Computed values

We ran DFT (r2SCAN) on Ti2MoIr [No. 123] and found that its energy above the convex hull is 15 meV atom⁻¹, its E_coh is 6.20 eV/atom, its D(E_F) is 0.63 per eV per atom, its unenhanced Sommerfeld coefficient γ is 5.96 mJ/(mol K²), its ρ is 10.57 g/cm^3 and its SOC-corrected formation energy is -0.666 eV/atom.

We ran DFT (r2SCAN) on Y3RhAu2Zn3 [P-62m] and found that its energy above the convex hull is 21 meV atom⁻¹, its E_coh is 3.96 eV/atom, its D(E_F) is 0.77 per eV per atom, its unenhanced Sommerfeld coefficient γ is 16.38 mJ/(mol K²), its ρ is 8.80 g/cm^3 and its SOC-corrected formation energy is -0.748 eV/atom.